Simulation summary

CeCu5Sn [No. 62]
functional: DFT (r2SCAN)
magnitude of the spin contribution to the cerium magnetic moment in the presence of SOC: 0.86 μB

RbKPb2Sb2 [No. 156]
functional: DFT-PBEsol
remark: doubtful
mean electronic dielectric constant ε∞: 13.74
directionally averaged long-wavelength refractive index: 3.707

WVSe3Te [P3m1]
functional: LDA+SOC
density of states N(E) averaged over approximately EF ± 0.4 eV: 0.423 states/eV per atom
largest on-site spin moment: 0.629 μB
magnitude of the largest atomic orbital magnetic moment: 0.049 μB

Sr7CaRh2O12 [No. 155]
functional: hybrid DFT (HSE06)
maximum absolute local magnetic moment on Rh (atomic-sphere integration): 0.59 μB